Calculated properties

r2SCAN+rVV10 run on RePd3 (space group P-6m2, no. 187) finished: volume of the conventional unit cell (Z = 1) = 58.40 Å³, volume per atom = 14.60 Å³
r2SCAN run on Ca3Ir2 (space group R-3, no. 148) finished: volume of the conventional unit cell (hexagonal axes) = 1106 Å³, number of atoms in the cell = 45, volume per atom = 24.58 Å³
Stillinger-Weber (force field) run on ordered CdSe0.5S0.5 (space group Pmn21, no. 31) finished: volume of the conventional unit cell = 209.8 Å³, number of atoms in the cell = 8
PBEsol run on Be2CuGaTe4 (space group I-42m, no. 121) finished: volume of the conventional unit cell (Z = 2) = 390.2 Å³
GFN1-xTB (tight binding) run on Ga3PAs2 (space group Imm2, no. 44) finished: volume of the conventional unit cell = 281.4 Å³, number of atoms in the cell = 12, volume per atom = 23.45 Å³
r2SCAN run on SrPd4Te2 (space group P42/mnm, no. 136) finished: volume of the conventional unit cell = 287.0 Å³, number of formula units Z = 2, volume per atom = 20.50 Å³
r2SCAN run on Ge2ON2 (space group Cmc21) finished: volume of the conventional unit cell (Z = 4) = 276.0 Å³
PBEsol run on In2S (space group Cmcm) finished: volume of the conventional unit cell (12 atoms) = 286.8 Å³
PBEsol+D3 run on MgZnO2 (space group P4/mmm, no. 123) finished: volume of the conventional unit cell = 37.52 Å³, number of formula units Z = 1, volume per atom = 9.380 Å³
PET-OMat-S (machine-learned potential) run on Ti4N3SO (space group Cm) finished: volume of the conventional unit cell = 216.4 Å³, number of formula units Z = 2
r2SCAN run on TaTi4Pt3 (space group Cmmm) finished: volume of the conventional unit cell = 255.8 Å³, number of atoms in the cell = 16
r2SCAN+rVV10 run on ordered TiSSe0.5Te0.5 (space group P3m1, no. 156) finished: volume of the conventional unit cell (6 atoms) = 132.6 Å³
r2SCAN run on Ba5Si (space group P4/mmm, no. 123) finished: volume of the conventional unit cell (6 atoms) = 320.3 Å³
r2SCAN+rVV10 run on NaLiTe (space group Pnma) finished: volume of the conventional unit cell = 289.2 Å³, number of atoms in the cell = 12, volume per atom = 24.10 Å³
optB86b-vdW run on Ga2NP (space group P-6m2, no. 187) finished: volume of the conventional unit cell (4 atoms) = 68.78 Å³
r2SCAN+D3(BJ) run on PuBr3 (space group Cmcm, no. 63) finished: volume of the conventional unit cell = 472.7 Å³, number of atoms in the cell = 16, volume per atom = 29.54 Å³